Formula  Symmetry  Case  Method  Remark  Result
orthorhombic Au3Bi2In  Cmcm, No. 63  (0 1 0) face  r2SCAN  -  surface formation energy 0.55 J/m²
Ir2PdAl8  Immm  -  r2SCAN  -  E_form -0.62 eV/atom
triclinic C12H10Cl2NNaO5  P-1, No. 2  -  r²SCAN+rVV10  -  E_form -0.45 eV/atom
orthorhombic As2Pd3  Ibam, No. 72  -  r2SCAN  -  ε_1 at 633 nm -4.6; imaginary part of the dielectric constant at a wavelength of 633 nm 22
RbAuTe2  P4/mbm  -  r²SCAN+rVV10  -  shear modulus of elasticity 11 GPa; E-modulus 29 GPa
monoclinic AlFe4Ge  C2/m, No. 12  -  r2SCAN  -  degree of elongation of the equilibrium particle shape 1.143; flatness of the minimum-surface-energy crystal shape 1.05; ⟨γ⟩_Wulff 1.73 J/m²; formation energy ΔE_f for a 5 nm crystallite 0.062 eV/atom; Wulff shape sphericity Ψ 0.94
Ta2CSeS  P3m1  -  r²SCAN+rVV10  -  absolute value of eQV_zz/h at the sulfur nucleus 3.55 MHz; highest pure quadrupole resonance frequency of sulfur 1.78 MHz
monolayer ZrS3 on Ni(111)  -  -  r²SCAN+rVV10 with HSE06 band edges  the sheet didn't stay whole; this method failed a lab check: a barrier's change between two contacts, against spectra  Schottky barrier height for electrons 0.223 eV; Schottky barrier height for holes 1.80 eV
orthorhombic HfMnTi  Imma, No. 74  -  r2SCAN  -  product of resistivity and electron mean free path along the least favourable axis 22.9 ×10⁻¹⁶ Ω m²; charge-current spin polarization P_j 26 %
tetragonal Mn3Ga (112) on trigonal CaMg2Sb2 (0001)  -  -  r²SCAN+rVV10  -  minimum atom–atom distance between film and substrate 2.71 Å; interfacial dipole 1.26 eV
AgO  P21/c  electrons  HSE06 + SOC  -  Seebeck coefficient at 300 K and a carrier concentration of 1e+18 cm⁻³ -596 μV K⁻¹; Seebeck coefficient at 300 K and a carrier concentration of 1e+19 cm⁻³ -398 μV K⁻¹; Seebeck coefficient at 300 K and a carrier concentration of 1e+20 cm⁻³ -203 μV K⁻¹; Seebeck coefficient at 300 K and a carrier concentration of 1e+21 cm⁻³ -50 μV K⁻¹
tetragonal B2Ir2Sc  I4/mmm, No. 139  -  r2SCAN  -  E_form -0.77 eV/atom